V<sub>2</sub>Ni<sub>3</sub>Ru<sub>3</sub> in Pmmm | r²SCAN | unit-cell volume: 97.36 Å³ | number of atoms in the cell: 8
MgCd<sub>4</sub>Se<sub>2</sub>Te<sub>3</sub> in I-4m2 | PBEsol | unit-cell volume: 626.1 Å³ | number of formula units Z: 2 | volume per atom: 31.31 Å³
Ni<sub>4</sub>GaGe<sub>3</sub> in Im-3m | r²SCAN | unit-cell volume (Z = 2): 198.5 Å³ | volume per atom: 12.40 Å³
Rb3ScCl6 in R-3 | PET-OMat-S (machine-learned potential) | unit-cell volume (hexagonal axes): 1034 Å³ | number of formula units Z: 3
NiBiO<sub>4</sub> in I4<sub>1</sub>md | MACE-MPA-0 (machine-learned potential) | unit-cell volume (24 atoms): 298.7 Å³ | volume per atom: 12.45 Å³
L12 MnNi<sub>3</sub> in Pm-3m | TM | unit-cell volume (4 atoms): 43.82 Å³
Sc<sub>5</sub>AlN<sub>6</sub> in P2/m | r²SCAN | unit-cell volume: 131.6 Å³ | number of atoms in the cell: 12
Lu<sub>4</sub>Sn<sub>3</sub>O<sub>12</sub> in P-1 | HSE06 | unit-cell volume (19 atoms): 240.0 Å³
ZrRhAuZn in I-4m2 | r²SCAN | unit-cell volume: 130.5 Å³ | number of atoms in the cell: 8 | volume per atom: 16.31 Å³
B<sub>4</sub>AlSbP<sub>2</sub>As<sub>2</sub> in Imm2 | PET-MAD-S 1.6 (machine-learned potential) | unit-cell volume: 301.3 Å³ | number of atoms in the cell: 20
beta-UO<sub>3</sub> in P2<sub>1</sub> | PBE | unit-cell volume (40 atoms): 637.6 Å³
cubic perovskite ScRh<sub>3</sub>B | r²SCAN | unit-cell volume (Z = 1): 68.50 Å³
BeHgF<sub>3</sub> in Pm-3m | r²SCAN | unit-cell volume: 53.22 Å³ | number of atoms in the cell: 5
Ba<sub>3</sub>O<sub>2</sub>Se in I4/mmm | SevenNet-0 (machine-learned potential) | unit-cell volume: 339.3 Å³ | number of formula units Z: 2
K2V(PO4)2 in C2/m | r2SCAN+U | unit-cell volume: 371.0 Å³ | number of atoms in the cell: 26 | volume per atom: 14.27 Å³
VNb<sub>2</sub>S<sub>3</sub>Se<sub>3</sub> in P3m1 | rev-vdW-DF2 | unit-cell volume (9 atoms): 176.5 Å³
L12 ScAl<sub>3</sub> | optB88-vdW | unit-cell volume (Z = 1): 70.44 Å³ | volume per atom: 17.61 Å³
TlBa<sub>6</sub>TiRu<sub>4</sub>O<sub>18</sub> in P-3m1 | r2SCAN+rVV10 | unit-cell volume: 442.5 Å³ | number of atoms in the cell: 30
MgSnF<sub>4</sub> in C2/c | r²SCAN | unit-cell volume: 332.6 Å³ | number of formula units Z: 4 | volume per atom: 13.86 Å³
NbMn<sub>2</sub>AlC<sub>2</sub> in P6<sub>3</sub>/mmc | PBEsol | unit-cell volume: 132.6 Å³ | number of formula units Z: 2
Cd2Al3GaSe8 in C2 | PET-OMat-S+D3(BJ) (machine-learned potential) | unit-cell volume: 710.2 Å³ | number of formula units Z: 2 | volume per atom: 25.36 Å³
CaNiPt2Al2 in Cmmm | PBEsol | unit-cell volume: 196.8 Å³ | number of atoms in the cell: 12 | volume per atom: 16.40 Å³
tetragonal WO<sub>3</sub> in P4/nmm | r²SCAN | unit-cell volume (8 atoms): 111.5 Å³
Hg<sub>3</sub>As<sub>2</sub> in Pn-3m | PET-OMat-S (machine-learned potential) | unit-cell volume (10 atoms): 283.6 Å³ | volume per atom: 28.36 Å³